First-principles data

crystal  space group  method  result
cubic HfO2  Pa-3, No. 205  HISS  unit cell volume 136.4 Å³; number of atoms in the cell 12
monoclinic Mo5Ti5Ge2B4  Cm, No. 8  DFT (PBE)  unit cell volume (Z = 2) 421.4 Å³; volume per atom 13.17 Å³
Sr3Nb6Si4O26  P31m  r2SCAN meta-GGA  unit cell volume (39 atoms) 529.2 Å³
orthorhombic HgAg2SI2  Cmc2_1, No. 36  r2SCAN meta-GGA  unit cell volume (Z = 4) 761.7 Å³; volume per atom 31.74 Å³
chalcopyrite LiInSe2  I-42d  DFT (PBE)  unit cell volume 432.6 Å³; number of formula units Z 4
trigonal Ni2AlMo3  P3m1, No. 156  HSE06 hybrid DFT  unit cell volume (6 atoms) 82.86 Å³
cubic TiK2Cl6  Fm-3m, No. 225  SevenNet-l3i5 (machine-learned potential)  unit cell volume (Z = 4) 1008 Å³
orthorhombic VCrCuO4  Imma, No. 74  PBE+U  unit cell volume 347.2 Å³; number of atoms in the cell 28
hexagonal In3Pd2Ca3Ge  P-62m, No. 189  r2SCAN+D3(BJ)-ATM  unit cell volume (Z = 1) 204.7 Å³
WZ InP  -  DFT-LDA  unit cell volume 98.63 Å³; number of formula units Z 2; volume per atom 24.66 Å³
B2 HfNi  -  DFT (PBEsol)  unit cell volume 30.83 Å³; number of atoms in the cell 2; volume per atom 15.41 Å³
tetragonal AlAuNb2  I4/mmm, No. 139  DFT (PBEsol)  unit cell volume 131.4 Å³; number of formula units Z 2
tetragonal GaCsTe2  P4_12_12, No. 92  r2SCAN+rVV10  unit cell volume (64 atoms) 2493 Å³
tetragonal Al4Pd5Y  P4/mmm, No. 123  r2SCAN+SOC  unit cell volume 154.5 Å³; number of atoms in the cell 10; volume per atom 15.45 Å³
CrB-type CoY  Cmcm, No. 63  r2SCAN meta-GGA  unit cell volume 167.4 Å³; number of formula units Z 4
cubic CdNi4Ce  F-43m, No. 216  r2SCAN meta-GGA  unit cell volume 343.9 Å³; number of formula units Z 4
monoclinic La2Sr2O2S3  C2/m, No. 12  DFT (PBEsol)  unit cell volume (18 atoms) 441.1 Å³
tetragonal CaCs2At2I2  I4/mmm, No. 139  r2SCAN+rVV10  unit cell volume (14 atoms) 713.7 Å³
hexagonal Mo3NbS8  P-6m2, No. 187  rev-vdW-DF2  unit cell volume (Z = 1) 218.1 Å³; volume per atom 18.18 Å³
CoPd3Cu4  Im-3m  r2SCAN meta-GGA  unit cell volume (Z = 2) 206.6 Å³
AlNbO4  C2/c  vdW-DF-cx  unit cell volume (Z = 4) 228.2 Å³; volume per atom 9.507 Å³
monoclinic Ni5CoFe2  P2/m, No. 10  EAM (force field)  unit cell volume (8 atoms) 88.88 Å³
orthorhombic Zn2Fe2OS3  C222, No. 21  PET-OMat-S (machine-learned potential)  unit cell volume 260.6 Å³; number of atoms in the cell 16
monoclinic LiH2PO3S  Cm, No. 8  MACE-MPA-0 (machine-learned potential)  unit cell volume (Z = 2) 196.8 Å³
Fe2Co3PdNi2  Pmmm  MACE-MPA-0 (machine-learned potential)  unit cell volume (8 atoms) 95.31 Å³
monoclinic Ir2ScO6  P2_1/m, No. 11  r2SCAN meta-GGA  unit cell volume (18 atoms) 201.6 Å³
monoclinic RuY3Te2  C2/m, No. 12  r2SCAN meta-GGA  unit cell volume (Z = 4) 666.0 Å³; volume per atom 27.75 Å³
monoclinic ZrHfSi2O8  C2/m, No. 12  PBE+D3(BJ)  unit cell volume 301.1 Å³; number of formula units Z 2
tetragonal TaTiC2  P4/mmm, No. 123  DFT (PBE)  unit cell volume 42.91 Å³; number of formula units Z 1; volume per atom 10.73 Å³
orthorhombic ReRbN3Cl5  Immm, No. 71  r2SCAN+rVV10  unit cell volume 1039 Å³; number of atoms in the cell 40
Te-I  -  PET-OMat-S (machine-learned potential)  unit cell volume 105.5 Å³; number of atoms in the cell 3; volume per atom 35.18 Å³
orthorhombic ZrSc4P5  Immm, No. 71  r2SCAN meta-GGA  unit cell volume 373.4 Å³; number of atoms in the cell 20